Q: What does r²SCAN give for hexagonal Zr5Au3 (P63/mcm)?
A: The states at the Fermi level is 0.85 per eV per atom.

Q: What does r²SCAN give for monoclinic Y4AgSe2S (P2/m)?
A: The states at the Fermi level is 0.60 per eV per atom.

Q: What does r2SCAN+rVV10 give for CuCrTe4 (C2/m)?
A: The states at the Fermi level is 0.23 per eV per atom.

Task: estimate the r²SCAN result for SrPtZn2 (Cmcm).
Answer: states at the Fermi level 0.47 per eV per atom